Within DFT (r2SCAN), Zr6IrN4 (Cmcm, No. 63) is found to have a unit-cell volume (Z = 4) of 629.6 Å³.

Zr2PdLi3Al2 (P3m1, No. 156) was studied in r²SCAN+rVV10, where its unit-cell volume (Z = 1) equals 133.8 Å³.

Within DFT (r2SCAN), zinc molybdenum oxide (ZnMoO4) (P-1, No. 2) is found to have a unit-cell volume of 517.3 Å³ and a number of atoms in the cell of 36.

Li3Ca2TaSe6 (C2/m, No. 12) was studied in DFT (r2SCAN), where its unit-cell volume (Z = 2) equals 538.1 Å³ and its volume per atom equals 22.42 Å³.

Within r²SCAN+rVV10, HgPu2Br6 (C2/m, No. 12) is found to have a unit-cell volume of 699.1 Å³, a number of atoms in the cell of 18 and a volume per atom of 38.84 Å³.

Within hybrid DFT (HSE06), V3Al (P4/mmm, No. 123) is found to have a unit-cell volume of 53.91 Å³ and a number of atoms in the cell of 4.

Within DFT (PBEsol), CaNi2As2 (P-3m1, No. 164) is found to have a unit-cell volume of 87.27 Å³, a number of atoms in the cell of 5 and a volume per atom of 17.45 Å³.

Within DFT-LDA, A15 Nb3Au is found to have a unit-cell volume (Z = 2) of 135.9 Å³ and a volume per atom of 16.99 Å³.